When electrons in rocksalt CaPo is calculated with HSE06 + spin-orbit coupling, the Seebeck coefficient at 900 K (doping 1e+18 per cm³) is -618 μV/K, the Seebeck coefficient at 900 K (doping 1e+19 per cm³) is -422 μV/K, the Seebeck coefficient at 900 K (doping 1e+20 per cm³) is -230 μV/K and the Seebeck coefficient at 900 K (doping 1e+21 per cm³) is -82 μV/K.